First-principles data

r2SCAN run on LaRuZn (P-62m) finished: electric field gradient Vzz at La = 9.98 ×10²¹ V/m², ηQ(La) = 0.55, unsigned quadrupole coupling constant (QCC) of La = 49.7 MHz, highest La NQR frequency = 10.3 MHz, electric field gradient Vzz at Zn = -2.06 ×10²¹ V/m², ηQ(Zn) = 0.68
r²SCAN with HSE06 band edges run on cubic Mg3P2, Mg-site Cu finished: (0/-) acceptor level above the valence band = 0.96 eV, (0/-) acceptor level below the conduction band = 1.28 eV
HSE06 with spin–orbit coupling run on cubic CsCdCl3 (No. 221), holes finished: S at carrier concentration 1e+18 cm⁻³ and T = 600 K = 710 μV/K, S at carrier concentration 1e+19 cm⁻³ and T = 600 K = 512 μV/K, S at carrier concentration 1e+20 cm⁻³ and T = 600 K = 313 μV/K, S at carrier concentration 1e+21 cm⁻³ and T = 600 K = 119 μV/K
r2SCAN run on Na2HfWO6 (No. 148) finished: shortest W–O bond length = 1.92 Å, shortest Hf–O bond length = 2.07 Å, shortest Na–O bond length = 2.38 Å
r²SCAN+rVV10 with HSE06 band edges run on SrO2(001) [I4/mmm] on a CaNb2O6(010) [Pbcn] substrate finished: valence band step from CaNb2O6 to SrO2 = 1.26 eV, conduction band step from CaNb2O6 to SrO2 = 0.68 eV
r2SCAN run on CrRh2Ir5 (No. 139) finished: imaginary dielectric function ε2 (interband only) at 0.5 eV = 129, imaginary dielectric function ε2 (interband only) at 0.75 eV = 93, imaginary dielectric function ε2 (interband only) at 1 eV = 66, imaginary dielectric function ε2 (interband only) at 1.25 eV = 53, imaginary dielectric function ε2 (interband only) at 1.5 eV = 48, imaginary dielectric function ε2 (interband only) at 2 eV = 40
r2SCAN run on Pt4AgZn8 (Pmm2) finished: resistivity–mean free path product along the worst axis = 23.6 ×10⁻¹⁶ Ω m²
r²SCAN+rVV10 and r²SCAN run on In3SeF7 (P3m1) finished: maximum longitudinal piezoelectric modulus e = 0.19 C/m2, magnitude of the hydrostatic piezoelectric strain constant = 2.3 pC/N, (k_t²)_max = 0.9 %, maximum squared thickness-shear coupling factor = 2.8 %, maximum effective transverse piezoelectric coefficient e31,f = 0.27 C/m2, maximum harvesting FOM (e31,f)²/(ε_0ε_r) = 1.5 GPa
SevenNet-l3i5 (machine-learned potential) run on Cu2Au2SnPbO4 (No. 5) finished: minimum optical phonon frequency ω_min at the Γ point (imaginary modes negative) = 36.83 cm⁻¹
r²SCAN with spin–orbit coupling run on Ba4Bi3SbO12 (C2/m) (remark: The undoped crystal's own electrons and holes change the coefficient by 10 μV/K or more up to 10¹⁸ per cm³ at 900 K, and the second set's often at heavier doping and lower temperature too. Those values hang on the gap, and on giving electrons and holes the same relaxation time. r2SCAN usually makes a gap too narrow. HSE06 gives these bands a gap of 1.33 eV) finished: S_undoped(600 K) with DOS scattering = -624 μV/K, S_undoped(900 K) with DOS scattering = -344 μV/K
r²SCAN+rVV10 run on HgSnSe (P3m1), (0001) surface, ending in Hg over Sn finished: work function Φ = 3.3 eV
r2SCAN run on Ca2ZnN2 (No. 139), temperature: 600 K finished: κ_lat (a axis) = 5.1 W/mK, phonon thermal conductivity along b = 5.1 W/mK, lattice thermal conductivity along the c axis = 7.3 W/mK
r²SCAN shifted to the HSE06 gap run on AlPO4·2H2O (P21/c) finished: E_onset (direct absorption, α = 1/μm) = 8.63 eV, calculated onset–gap separation (E_onset − E_gap) = 1.01 eV, E_onset (direct absorption, α = 10/μm) = 9.39 eV, direct absorption coefficient at 589 nm = 0.00 per μm, ideal solar cell efficiency for a 0.5 μm thick absorber with direct absorption only = 0.0 %
N12-SX run on HgGaSbTe(11-20) surface (No. 160), 8.9 Å thick layer (remark: doubtful: it includes the strain energy of another functional's geometry) finished: surface energy = 0.2 J m-2
HSE06 run on MoNi3 (Pmmn) finished: Debye temperature from elastic wave velocities = 476.1 K
r2SCAN run on PrPtSb (No. 186) finished: room-temperature resistivity = 58 μΩ cm
r²SCAN+rVV10 run on TlInCl2 (No. 123) finished: magnetic moment = 0.0 μB per atom
r2SCAN run on Cr3Ir (Pm-3n), Nb substituting for Cr, 1 in 24 finished: substitutional energy = -0.3 eV
r2SCAN run on NbPd6Zn(001) surface (No. 123) (remark: on the Pd side of (001), next to Pd) finished: r²SCAN barrier height ΔE‡ for dissociating adsorbed H2S = 0.11 eV, r2SCAN dissociative adsorption energy of H2S (adjacent fragments) = -1.67 eV, r2SCAN TS energy for H2S dissociation relative to the gas-phase molecule and clean surface = -0.539 eV
r²SCAN with spin-orbit coupling, self-consistent run on Fe3C (No. 167) finished: self-consistent r2SCAN magnetocrystalline anisotropy constant K = 1.02 MJ/m³, MAE per magnetic atom (r2SCAN, self-consistent) = 0.086 meV
r²SCAN+rVV10 run on RbAuI2Br (No. 12) finished: formation energy = -0.8 eV per atom
r²SCAN with hybrid band edges run on amorphous Si0.9Al0.1O0.78N0.78 on 4H-SiC (remark: a learned potential made the glass) finished: valence-edge offset (barrier for holes) = 0.808 eV
r2SCAN run on Ba3Ag2Al4 (No. 12) finished: imaginary dielectric function ε2 (interband only) at 3 eV = 10, imaginary dielectric function ε2 (interband only) at 5 eV = 4.2
r2SCAN run on Ba3CdTa2O9 (No. 164) finished: 11 component of the elastic stiffness tensor in Voigt notation = 249 GPa, 12 component of the elastic stiffness tensor in Voigt notation = 94.9 GPa, 13 component of the elastic stiffness tensor in Voigt notation = 96.0 GPa, 33 component of the elastic stiffness tensor in Voigt notation = 244 GPa, 44 component of the elastic stiffness tensor in Voigt notation = 70.1 GPa, 14 component of the elastic stiffness tensor in Voigt notation = -0.7 GPa
PET-MAD-S 1.6 (machine-learned potential) run on In8Pb2AsP3 (Pm) finished: V/N = 25 Å³/atom
PET-OMAD-S (machine-learned potential) run on Sc3In3AlN7 (R3m) finished: minimum optical phonon frequency ω_min at the Γ point (imaginary modes negative) = 67.21 cm⁻¹, directionally averaged lattice thermal conductivity κL at 300 K = 6.177 W/mK, phonon thermal conductivity perpendicular to the c-axis at 300 K = 6.446 W/mK, phonon thermal conductivity along the c-axis at 300 K = 5.639 W/mK, average lattice thermal conductivity of the isotopically pure crystal at 300 K = 6.180 W/mK
r2SCAN run on Ba5Nb2.5Ta1.5O15 (No. 164), disordered solid solution finished: V/N = 14 Å³/atom
r2SCAN run on Mn3Ru4Al (No. 47) finished: formation energy = -0.3 eV per atom
r²SCAN+rVV10 with HSE06 band edges run on AgScP2S6 (No. 163), missing Sc atom (remark: further charges may be stable) finished: number of unpaired electrons per defect of charge -1 = 2, number of unpaired electrons per defect of charge -2 = 1, number of unpaired electrons per defect of charge -3 = 0.00
r2SCAN run on CeHo3S6 (No. 11), temperature: 600 K finished: frequency ω at which the normalized cumulative κL of 100 nm grains reaches 50% = 52 cm⁻¹, frequency ω at which the normalized cumulative κL of 100 nm grains reaches 90% = 109 cm⁻¹
r2SCAN run on Pt7AlSn2 (No. 139) (remark: metallic, and in good metals electrons carry most of the heat) finished: Pugh ratio (K/G) = 3.33, P-wave velocity VP = 4.13 km/s, transverse acoustic velocity = 1.91 km/s, average sound velocity = 2.15 km/s, θ_Debye = 247 K, amorphous limit of the lattice thermal conductivity = 0.66 W/mK
r²SCAN+rVV10 run on film of Ag(100) [Fm-3m] on SrZrO3(010) [Pnma] (remark: this method failed a lab check: work of separation) finished: work of interfacial separation = 1.08 J m-2